Computed values

| formula | space group | functional | energy separation between the spin-up and spin-down valence band maxima [eV] | E$_{CBM}$(opposite spin) − E$_{CBM}$ [eV] |
|---|---|---|---|---|
| perovskite gadolinium manganite | - | r2SCAN+U | 1.65 | 1.94 |
| rhombohedral actinium neptunium oxide (Ac$_6$NpO$_{12}$) | R$\bar{3}$ | r2SCAN+U | 0.00 | 0.13 |